Computed values

r2SCAN+rVV10 with HSE06 band edges gives the hexagonal MoTe2(0001)/cubic PbTe(111) heterojunction a valence-band edge of MoTe2 above that of PbTe of -0.725 eV and a conduction-band edge of MoTe2 above that of PbTe of 0.0980 eV.

r2SCAN gives trigonal MoWO6 in P3m1 (ordered P3m1 structure with 33% unlike-atom pairs) a cell volume per atom of 14.1 A^3/atom.

r2SCAN gives trigonal InCu2LaO4 in P-3m1 a 5d orbital population per La atom (occupied states) of 1.2, a La 5d-band center vs. VBM (occupied states) of -3.49 eV, a 4f orbital population per La atom (occupied states) of 0.3, a La 4f-band center vs. VBM (occupied states) of -2.45 eV, a 3d orbital population per Cu atom (occupied states) of 9.6 and a Cu 3d-band center vs. VBM (occupied states) of -0.99 eV.

HSE06 gives triclinic GaS2 in P-1 a calculated minimum direct band gap of 2.20 eV.

r2SCAN predicts that ScIrAg6 in Fm-3m has a ΔHf of 0.14 eV/atom.

r2SCAN predicts that orthorhombic WNb in Amm2 has a cell volume per atom of 16.8 A^3/atom.

r2SCAN gives V3O6(AsO4) in P-4m2 a NLO coefficient d_powder of 2.89 pm/V, a d_max for E(2ω) ∥ E(ω) of 3.95 pm/V and a Miller's delta of 0.048 pm/V.

r2SCAN gives tetragonal BiTi4Sb in I4mm a paramagnetic Curie temperature θp of -201 K.

r2SCAN+U and HSE06 gives monoclinic Mn6OF11 in Cm (remark: signs depend on the cell's orientation) a piezoelectric constant e11 of -0.10 C/m2, a piezoelectric constant e12 of 0.05 C/m2, a piezoelectric constant e13 of -0.10 C/m2, a piezoelectric constant e15 of -0.11 C/m2, a piezoelectric constant e24 of -0.03 C/m2 and a piezoelectric constant e26 of 0.04 C/m2.

r2SCAN predicts that orthorhombic CoYSi2 in Cmcm has an intraband plasma frequency Ωp of 4.7 eV, a vF,rms of 0.57 ×10⁶ m/s, an Allen–Dynes logarithmically averaged phonon energy of 19 meV, a λ-weighted rms phonon frequency √⟨ω²⟩ of 25 meV, an EPC constant λ × second moment of the phonon energy ⟨ω²⟩ of 290 meV² and a phonon energy ħω where cumulative λ(ω) reaches λ/2 of 18 meV.

r2SCAN predicts that hexagonal Pt6Pd2Co in P-6m2 has a magnitude of the spin contribution to the cobalt magnetic moment in the presence of SOC of 2.28 Bohr magnetons and a magnitude of the spin contribution to the palladium magnetic moment in the presence of SOC of 0.26 Bohr magnetons.

r2SCAN gives monoclinic SnGa4Zn2 in C2/m an average net Bader charge per Zn atom of 0.06 e, an average net Bader charge per Ga atom of -0.09 e and an average net Bader charge per Sn atom of 0.24 e.

r2SCAN gives a statistically disordered mixed crystal of Pt0.5Pd0.5S in P4_2/m a ΔH_mix of -3.1 meV per atom, a symmetric Margules parameter W of -0.025 eV per shared site, a density ρ of 8.77 g/cm^3 and a (V − V_Vegard)/V_Vegard of 0.1 %.

r2SCAN+rVV10 gives B21Si15.8O63.2 glass (remark: a learned potential made the glass) a density ρ of 2.021 g/cm^3, an elastic modulus (E) of 37.503 GPa, a ⟨CN_cation⟩ of 3.420, an average bond length of 1.493 Å and an E_form of -2.720 eV/atom.

r2SCAN predicts that the tetragonal NbHf2Si2 (1 1 0) surface in P4/mbm (terminated by a half layer of Si, with Hf beneath and, on the other side, terminated by a half layer of Si, with Hf2Si2 beneath) has an average surface energy of 2.57 J/m^2 and an average isotropic surface stress (positive = tensile) of 2.2 N/m.

r2SCAN gives tetragonal V4GaLiO8 in I-4 a critical temperature for antiferromagnetic order of 78 K, a mean-field estimate of the ordering temperature of 250 K, a paramagnetic Curie temperature θp of -80 K, a magnon energy bandwidth of 115 meV and a maximum spin wave speed c_max of 22 km/s.